At the r2SCAN+rVV10 level, Fm-3m Fe3Al(110) on P-4m2 AlInP2(100) [zincblende (110)] shows a minimum interfacial distance of 2.27 angstrom and a potential step due to the interface dipole of 0.39 eV.

At the optB86b-vdW level, alpha-CF4 (external pressure of 1 GPa) shows a conduction-band effective mass of 0.68 m0.

According to r2SCAN+rVV10, P63/mmc Ti2AlN(0001) on P4/nmm SnO(001) (remark: this method failed a lab check: work of separation) has a work of separation (WoS) of 1.79 J/m².

At the r²SCAN level, Nb12Sn3Sb in Pmmm shows an optical dielectric constant (real part, 633 nm) of 1.5 and an imaginary part of the dielectric function at 633 nm of 27.

According to r2SCAN+rVV10, Y4Bi2AsS in P2/m has an unscreened plasma energy of the conduction electrons of 3.41 eV, an unscreened plasma energy (minimum over polarisation directions) of 3.18 eV, a lowest plasmon energy of 15.72 eV, a solar-weighted absorptance of an optically thick sample of 62 %, a visible light transmission (VLT) through a 10 nm film of 42 % and a spectral extent of optical hyperbolicity of 0.00 eV.

At the r2SCAN with spin–orbit coupling level, C10H12MnN2O6 in C2/c shows a MAE density of 0.014 MJ/m³ and a magnetic anisotropy energy (MAE) of 0.023 meV per magnetic atom.

According to Meep, on r2SCAN+U with the gap of HSE06, V2O3 in Ibca has a WGP ER (λ = 365 nm) of 3.8 dB and a wire-grid transmission for the passed polarisation at 365 nm of 86 %.

At the r²SCAN level, Ta2VFe3 in P6_3/mmc (remark: metallic, and in good metals electrons carry most of the heat) shows a B/G of 1.96, a longitudinal elastic wave velocity (vl) of 5.43 km/s, a transverse acoustic velocity of 2.99 km/s, a mean sound speed of 3.33 km/s, a Debye temperature of 415 K and a minimum lattice thermal conductivity of 1.1 W/mK.